First-principles data

## SrLaAg4 (Immm)
r2SCAN results
average Bader charge of Sr: 1.39 e
average Bader charge of La: 1.50 e
average Bader charge of Ag: -0.72 e

## orthorhombic GdFeO3
r²SCAN+U results
Gd root mean square displacement (1D RMSD) at 0 K: 0.032 Å
Fe root mean square displacement (1D RMSD) at 0 K: 0.037 Å
O root mean square displacement (1D RMSD) at 0 K: 0.055 Å